Ba2YO3F (space group P4/nmm) was studied in BLYP, where its unit-cell volume (14 atoms) equals 277.3 Å³ and its volume per atom equals 19.81 Å³.

zinc-blende CdSe (space group F-43m) was studied in Stillinger-Weber (force field), where its unit-cell volume (Z = 4) equals 221.4 Å³.